Calculations on osmium monoboride in I4_1md with r2SCAN meta-GGA yield a volume of 10.4 A^3/atom.
Calculations on CuAlGeSe4 in I-4 with r2SCAN+rVV10 yield a calculated density of 4.88 g/cm3, an energy relative to the most stable decomposition products of -9 meV atom⁻¹ and a cohesion energy of 3.81 eV atom⁻¹. As measured, CuAlGeSe4 (tetragonal) has a density of 4.75 g/cm³ (experimental density).
Calculations on WTaCuAl5 in P4/mmm with DFT (PBEsol) yield a near-Fermi-level density of states (DOS, window half-width ≈ 0.2 eV) of 0.379 states/eV per atom, a G_VRH of 95.61 GPa, a VRH-averaged elastic modulus E of 237.3 GPa, a second-order elastic constant C11 of 236.2 GPa, a second-order elastic constant C12 of 152.1 GPa and a second-order elastic constant C13 of 75.25 GPa.
With HSEsol, we obtain for LiSrSF in P4/nmm a volume of 16.9 A^3/atom.
With r2SCAN+U, we obtain for Li5MgOF5 in C2/m (non-spin-polarized) a calculated density of 2.81 g/cm3.
Calculations on Bi2Te in P-3m1 with r2SCAN+D4 yield a calculated density of 9.00 g/cm3, an energy relative to the most stable decomposition products of 155 meV atom⁻¹ and a density of states at the Fermi level of 0.59 per eV per atom.
Calculations on NaTlB2S6 in P1 with r2SCAN+rVV10 yield a volume of 20.9 A^3/atom.
With r2SCAN meta-GGA, we obtain for Pb2ScSbO6 in R3 an ε_inf of 5.41, a lowest optical phonon frequency at Γ of 45 1/cm, a maximum zone-center phonon frequency with LO-TO splitting of 765 1/cm and an average polar-mode frequency ⟨ω⟩ of 54 1/cm.
Calculations on CsCuThTe3 in Cmcm with r2SCAN+rVV10 yield a calculated band-gap energy of 1.33 eV.
With r2SCAN meta-GGA, we obtain for cesium hexachlorogermanate in Fm-3m an E_form of -1.65 eV atom⁻¹. As measured, Cs2GeCl6 (Fm-3m) has a formation enthalpy of -1451 kJ/mol, or -1.671 eV/atom (single crystal, 298 K).
With r2SCAN meta-GGA, we obtain for LiLuOF2 in Pnma a calculated Eg (direct) of 5.20 eV.
Calculations on K2PdC6Sb2 in P-3m1 with r2SCAN+rVV10 yield a magnetic moment per atom of 0.00 μB/atom.
Calculations on Li5BrCl4 in R-3m with DFT (PBE) yield a volume of 17.8 A^3/atom.
Calculations on SnCN2 in R-3m with DFT (PBEsol) yield an average electron effective mass of 0.44 m₀.
Calculations on ZrGeSi2O8 in P2/m ((100) plane strained biaxially by +2%, remaining dimensions unchanged) with r2SCAN meta-GGA yield a directional harmonic mean hole mass ⟨1/mh*⟩⁻¹ of 1.687 m₀.
With DFT (PBEsol), we obtain for NbAlC in P4/nmm (remark: doubtful: the cell is unstable against strain in DFT) a second-order elastic constant C11 of 306.6 GPa, a second-order elastic constant C12 of 214.8 GPa, a second-order elastic constant C13 of 99.35 GPa, a second-order elastic constant C33 of 157.7 GPa and a second-order elastic constant C44 of -16.20 GPa.